Computed values

compound; symmetry; case; theory; remark; result
Sn2Au7Ca3Ge2; Imm2, #44; -; DFT-r2SCAN; metallic, and in good metals electrons carry most of the heat; "bulk-to-shear modulus ratio 3.10; longitudinal speed of sound 3.33 km s⁻¹; transverse wave speed c_T 1.58 km s⁻¹; average sound velocity 1.78 km s⁻¹; Debye temperature 192 K; minimum lattice thermal conductivity 0.47 W/mK"
sulvanite TaCu3S4; -; -; DFT-HSE06; -; "calculated min. direct gap 3.48 eV; volumetric mass density 4.78 g/cm3; energy above the lowest-energy combination of other phases -88 meV/atom"
Sr3Ir2O8; P-62c; -; DFT-r2SCAN; -; "shear modulus μ 53 GPa; Young's modulus of elasticity 137 GPa"
ordered InAs0.4P0.4Sb0.2; P1, #1; ordering with P1 symmetry, 44% of pairs unlike; DFT-HSE06; -; E − E(P1 order, 67% unlike pairs) 2.262 meV/atom